In2Al3N4Sb (Imm2); optB88-vdW; density of electronic states g(E) within roughly 0.2 eV on either side of the Fermi level 0.194 states/eV per atom
CrPt4Ag3 (I4/mmm); r2SCAN; density of electronic states g(E) within roughly 0.2 eV on either side of the Fermi level 0.504 states/eV per atom; electron spin polarization in an energy window around E_F 17.30 %; largest local magnetic moment (spin contribution) 3.255 μ_B
CoMgIn3 (Pm-3m); OFR2; density of electronic states g(E) within roughly 0.2 eV on either side of the Fermi level 0.528 states/eV per atom
WPt (Pmma), constrained to the TaPt lattice; r2SCAN; density of electronic states g(E) within roughly 0.2 eV on either side of the Fermi level 0.644 states/eV per atom; Fermi velocity averaged over the Fermi surface 4.021 10⁵ m/s; direction-averaged ω_p 4.968 eV; orientation-averaged ρλ product 10.71 10⁻¹⁶ Ω m²